Na2Cu4Te3 [P-3m1] by r2SCAN → volume of the conventional unit cell (Z = 1) 200.6 Å³
hexagonal CsRb₂P [P6₃/mmc, hexagonal] by r2SCAN+rVV10 → volume of the conventional unit cell (8 atoms) 332.5 Å³
orthorhombic titanium orthosilicate [Pmma, orthorhombic] by MACE-MPA-0 (machine-learned potential) → volume of the conventional unit cell (12 atoms) 248.9 Å³
rhombohedral MnTiH₆ [R-3m, rhombohedral] by PBEsol → volume of the conventional unit cell (hexagonal axes) 138.6 Å³, number of formula units Z 3
tetragonal GdPt₂Si₂ [P4/nmm, tetragonal] by r2SCAN → volume of the conventional unit cell 173.3 Å³, number of formula units Z 2
tetragonal K₅NBr₂ [P4/mmm, tetragonal] by SevenNet-0 (machine-learned potential) → volume of the conventional unit cell (Z = 1) 334.0 Å³
monoclinic Ca₄Ta₃NbN₈ [P2/m, monoclinic] by r2SCAN → volume of the conventional unit cell 385.9 Å³, number of formula units Z 2
trigonal Pb₆S₃Se₂Te [P3m1, trigonal] by HSE06 → volume of the conventional unit cell (12 atoms) 432.8 Å³